* Ti2ReHg (P4/mmm): DFT (r2SCAN) distance to the convex hull 0.0 meV atom⁻¹, cohesive energy 4.67 eV atom⁻¹, density of states at the Fermi energy 0.67 per eV per atom, unenhanced Sommerfeld coefficient γ 6.36 mJ/(mol K²), ρ 11.99 g/cm³, spin-orbit-corrected formation energy per atom -0.346 eV atom⁻¹
* La5YGa6 (Cmmm): DFT (r2SCAN) distance to the convex hull 78 meV atom⁻¹, cohesive energy 4.03 eV atom⁻¹, density of states at the Fermi energy 0.43 per eV per atom, unenhanced Sommerfeld coefficient γ 12.0 mJ/(mol K²), ρ 6.37 g/cm³
* Sc12Ni6Ag (Im-3): DFT (r2SCAN) distance to the convex hull 41 meV atom⁻¹, cohesive energy 4.47 eV atom⁻¹, density of states at the Fermi energy 0.98 per eV per atom, unenhanced Sommerfeld coefficient γ 43.9 mJ/(mol K²), ρ 4.58 g/cm³
* MnZn3 (I4/mmm): DFT (r2SCAN) distance to the convex hull 20 meV atom⁻¹, cohesive energy 1.99 eV atom⁻¹, density of states at the Fermi energy 0.40 per eV per atom, unenhanced Sommerfeld coefficient γ 3.76 mJ/(mol K²), ρ 7.48 g/cm³
* Zr3Ti2Sb3 (P63/mcm): DFT (r2SCAN) distance to the convex hull 35 meV atom⁻¹, cohesive energy 4.97 eV atom⁻¹, density of states at the Fermi energy 0.94 per eV per atom, unenhanced Sommerfeld coefficient γ 17.76 mJ/(mol K²), ρ 7.33 g/cm³, spin-orbit-corrected formation energy per atom -0.715 eV atom⁻¹
* Y7Ir3 (P63mc): DFT (r2SCAN) distance to the convex hull 27 meV atom⁻¹, cohesive energy 5.71 eV atom⁻¹, density of states at the Fermi energy 0.58 per eV per atom, unenhanced Sommerfeld coefficient γ 13.7 mJ/(mol K²), ρ 7.63 g/cm³, spin-orbit-corrected formation energy per atom -0.670 eV atom⁻¹
* RhAuAl2 (Cm): DFT (r2SCAN) distance to the convex hull 91 meV atom⁻¹, cohesive energy 4.71 eV atom⁻¹, density of states at the Fermi energy 0.30 per eV per atom, unenhanced Sommerfeld coefficient γ 2.84 mJ/(mol K²), ρ 9.95 g/cm³, spin-orbit-corrected formation energy per atom -0.713 eV atom⁻¹
* Rh3InAl2 (P4/mmm): DFT (r2SCAN) distance to the convex hull 12 meV atom⁻¹, cohesive energy 5.25 eV atom⁻¹, density of states at the Fermi energy 0.28 per eV per atom, unenhanced Sommerfeld coefficient γ 4.02 mJ/(mol K²), ρ 9.23 g/cm³